Calculated properties

TiFe6Ga (Cmmm) / r2SCAN + SOC / theoretical limit of the magnetic energy product (BH)_max: 302 kJ/m³ / net spin magnetization: 1.58 T
FeZn5 (#8) / r2SCAN + SOC / theoretical limit of the magnetic energy product (BH)_max: 22 kJ/m³ / net spin magnetization: 0.33 T